Calculated properties

Compound	Symmetry	Theory	N(E_F) [per eV per atom]
ZnIrRh₄	Pmmm, #47	r2SCAN	1.21
ZnIr₃Y₂Ge₄	P4̄m2, #115	r2SCAN	0.46
AlPdNiLa	P6₃mc, #186	r2SCAN	0.60
Ca3Zn2In4	C2/m	r2SCAN	0.30
Ti₂CoS₄	C2/m, #12	r2SCAN	0.38
BiSnZr₆	Amm2, #38	r2SCAN	0.66
Pt₃MnTe₈	R3̄m, #166	r2SCAN+rVV10	0.27
UFeCsSe₃	Cmcm, #63	r2SCAN+rVV10	0.35
Ga₄Ru₂NiSc	R3̄m, #166	r2SCAN	0.31
NiTaB₂	Pnma, #62	r2SCAN	0.21
BaPtGaAl2	I4mm	r2SCAN	0.40
SnAuZr₄C₂	P6̄m2, #187	r2SCAN	0.56
P₂H₄I₃	C2/c, #15	r2SCAN+rVV10	0.035
Cu₄Mg₃P₄	Immm, #71	r2SCAN	0.21
Ti4NiZn3	P4/mmm	r2SCAN	0.40
Au₂Pd₃Mg	Cmmm, #65	r2SCAN	0.25